NaGd2OsO6 (P21/c, monoclinic) by r²SCAN → CBM effective mass 4.90 m_0